According to the RPA on formation and cohesion (on r²SCAN's orbitals), Ti$_2$CS MAX phase has an atomisation energy per atom within the random phase approximation (RPA) of 6.13 eV atom⁻¹. According to the RPA on formation and cohesion (on r²SCAN's orbitals), Sr$_2$SiS$_4$ (P2$_1$/m) has an atomisation energy per atom within the random phase approximation (RPA) of 4.48 eV atom⁻¹ and an energy of formation from the elements within the RPA of -1.84 eV atom⁻¹. At the the RPA on formation and cohesion (on r²SCAN's orbitals) level, Sr$_2$CuO$_2$Se (P4/mmm) shows an atomisation energy per atom within the random phase approximation (RPA) of 4.34 eV atom⁻¹ and an energy of formation from the elements within the RPA of -2.078 eV atom⁻¹. At the the RPA on formation and cohesion (on r²SCAN's orbitals) level, gamma-TeO2 (P212121) shows an atomisation energy per atom within the random phase approximation (RPA) of 3.47 eV atom⁻¹ and an energy of formation from the elements within the RPA of -1.09 eV atom⁻¹. Measurements on TeO2 (P41212) find a cohesive energy of 3.57 eV per atom (heats of formation) and a formation enthalpy of -77.3 kcal/mol (298 K). At the the RPA on formation and cohesion (on r²SCAN's orbitals) level, Sr2Se3 (P-1) shows an atomisation energy per atom within the random phase approximation (RPA) of 3.81 eV atom⁻¹ and an energy of formation from the elements within the RPA of -1.78 eV atom⁻¹.